Simulation summary

According to r2SCAN, La3Ni2Au4 (C2/m) has an imaginary part of the interband dielectric function at 0.5 eV of 54, an imaginary part of the interband dielectric function at 0.75 eV of 40, an imaginary part of the interband dielectric function at 1 eV of 29, an imaginary part of the interband dielectric function at 1.25 eV of 25, an imaginary part of the interband dielectric function at 1.5 eV of 22 and an imaginary part of the interband dielectric function at 2 eV of 15.
At the r²SCAN+U level, CaTiV(PO4)3 (Cc) shows an average electron effective mass of 22.00 m0.